DFT results

Task: estimate the r²SCAN result for MnCu5Au6 (space group P2/m, #10).
Answer: mean Bader atomic volume of manganese 10.6 Å³, mean Bader atomic volume of copper 11.2 Å³ and mean Bader atomic volume of gold 18.6 Å³

Q: What does r²SCAN+U give for CdPuF5 (space group C2/c, #15)?
A: The mean Bader atomic volume of cadmium is 14.9 Å³, the mean Bader atomic volume of plutonium is 19.0 Å³ and the mean Bader atomic volume of fluorine is 17.1 Å³.

Task: estimate the r²SCAN result for Ti5CuGa3 (space group P6_3/mcm, #193).
Answer: mean Bader atomic volume of titanium 12.0 Å³, mean Bader atomic volume of copper 16.1 Å³ and mean Bader atomic volume of gallium 21.4 Å³

Task: estimate the r²SCAN result for YSc2S2 (space group R-3m, #166).
Answer: mean Bader atomic volume of yttrium 14.7 Å³, mean Bader atomic volume of scandium 19.9 Å³ and mean Bader atomic volume of sulfur 25.6 Å³

Task: estimate the r²SCAN+U result for Mn3Sn3Te2O16 (space group Cm, #8).
Answer: mean Bader atomic volume of manganese 9.1 Å³, mean Bader atomic volume of tin 10.3 Å³, mean Bader atomic volume of tellurium 8.7 Å³ and mean Bader atomic volume of oxygen 14.5 Å³

Task: estimate the r²SCAN result for YMg2Zn (space group Cmcm, #63).
Answer: mean Bader atomic volume of yttrium 20.5 Å³, mean Bader atomic volume of magnesium 13.4 Å³ and mean Bader atomic volume of zinc 42.8 Å³

Task: estimate the r²SCAN result for K2Bi(IO3)5 (space group Aem2, #39).
Answer: mean Bader atomic volume of potassium 20.6 Å³, mean Bader atomic volume of bismuth 16.5 Å³, mean Bader atomic volume of iodine 16.5 Å³ and mean Bader atomic volume of oxygen 16.7 Å³

Task: estimate the r²SCAN+rVV10 result for C8H4F4O (space group P2_1/c, #14).
Answer: mean Bader atomic volume of carbon 9.1 Å³, mean Bader atomic volume of hydrogen 5.9 Å³, mean Bader atomic volume of oxygen 17.4 Å³ and mean Bader atomic volume of fluorine 15.1 Å³